First-principles data

Y2ZnRuO6 (space group P21/m, #11) | DFT (r2SCAN) | unit cell volume 248.6 Å³ | number of formula units Z 2
Hf6PtAl2 (space group P-62m) | DFT (r2SCAN) | unit cell volume (9 atoms) 181.3 Å³ | volume per atom 20.15 Å³
rutile MgF2 (space group P42/mnm, #136) | AM05 | unit cell volume (6 atoms) 67.01 Å³
L12 HfPt3 (space group Pm-3m) | r2SCAN+SOC | unit cell volume 64.14 Å³ | number of atoms in the cell 4
Ga3Al2As2P3 (space group Cm, #8) | PET-OMAD-S (machine-learned potential) | cell volume V 424.2 Å³ | number of atoms in the cell 20 | volume per atom 21.21 Å³
Sc2BiO2 (space group I4/mmm) | DFT (PBEsol) | unit cell volume 167.3 Å³ | number of atoms in the cell 10
TaW2C2 (space group Immm, #71) | SevenNet-l3i5 (machine-learned potential) | unit cell volume 121.6 Å³ | number of atoms in the cell 10
Pb2SrCaTe4 (space group P2/m, #10) | hybrid DFT (HSE06) | volume of the conventional unit cell 280.5 Å³ | number of atoms in the cell 8
CsMg2Cd2Bi3 (space group P4mm) | DFT (PBEsol) | unit cell volume (Z = 1) 260.8 Å³
HfZrTi2N4 (space group P4mm, #99) | DFT (PBEsol) | unit-cell volume 84.64 Å³ | number of formula units Z 1
Hg2Cd2ZnTe5 (space group I-4m2) | r2SCAN+rVV10 | cell volume V (20 atoms) 668.0 Å³
β-AgI (space group P63mc, #186) | DFT (r2SCAN) | volume of the unit cell (4 atoms) 142.2 Å³
PdPtGaAl (space group P4mm, #99) | DFT (PBE) | unit-cell volume 60.10 Å³ | number of formula units Z 1
BaCdGeS4 (space group I-4, #82) | DFT (r2SCAN) | volume of the conventional unit cell (14 atoms) 375.9 Å³
BiGaO2Te (space group I4mm) | DFT (PBE) | unit cell volume 183.5 Å³ | number of formula units Z 2 | volume per atom 18.35 Å³
TiHCl (space group Pmmn, #59) | rev-vdW-DF2 | volume of the conventional unit cell (Z = 2) 91.38 Å³
C7H12Cl6N6O6 (space group C2, #5) | r2SCAN+rVV10 | unit cell volume 853.2 Å³ | number of atoms in the cell 74
YScS2 (space group P4/mmm) | PET-OMAD-S (machine-learned potential) | conventional cell volume 75.44 Å³ | number of atoms in the cell 4 | volume per atom 18.86 Å³
MnTe (space group Cmc21, #36) | SevenNet-0+D3(BJ) (machine-learned potential) (remark: doubtful) | conventional cell volume 247.7 Å³ | number of atoms in the cell 8 | volume per atom 30.96 Å³
Pb5Zr3Ti2O15 (space group Cm, #8) | DFT (r2SCAN) | conventional cell volume 692.5 Å³ | number of atoms in the cell 50
CdSiPAs (space group Cc, #9) | DFT (r2SCAN) | unit-cell volume 360.6 Å³ | number of atoms in the cell 16 | volume per atom 22.54 Å³
MgGeAs2 (space group I-42d) | optB86b-vdW | cell volume (Z = 4) 404.4 Å³ | volume per atom 25.28 Å³
Ta6Zn2AlIn3 (space group I4mm, #107) | DFT (PBEsol) | conventional cell volume 416.4 Å³ | number of formula units Z 2 | volume per atom 17.35 Å³
Y2Fe3Ge4 (space group Cmce, #64) | DFT (r2SCAN) | unit-cell volume (36 atoms) 610.9 Å³
TiO(NO2)(NO3) (space group P-1, #2) | r2SCAN+U+rVV10 | unit cell volume 234.0 Å³ | number of atoms in the cell 18
Pt7In (space group Fm-3m, #225) | hybrid DFT (HSE06) | unit cell volume 500.2 Å³ | number of formula units Z 4 | volume per atom 15.63 Å³
La4Te3 (space group I-43d, #220) | r2SCAN+rVV10 | volume of the conventional unit cell 882.3 Å³ | number of formula units Z 4 | volume per atom 31.51 Å³
wurtzite CuCl (space group P63mc) | DFT (PBE) | volume of the conventional unit cell (4 atoms) 79.97 Å³ | volume per atom 19.99 Å³
MgCr2Se4 (space group Fd-3m) | r2SCAN+rVV10 | cell volume (56 atoms) 1217 Å³
HfTi2AlB (space group P4/mmm) | DFT (r2SCAN) | unit-cell volume (Z = 1) 82.63 Å³ | volume per atom 16.53 Å³
NiFeHfO5 (space group Cmc21, #36) | r2SCAN+U | conventional cell volume 383.7 Å³ | number of formula units Z 4
Sr2La4Sn3O2 (space group I4/mmm, #139) | r2SCAN+rVV10 | conventional cell volume (Z = 2) 653.2 Å³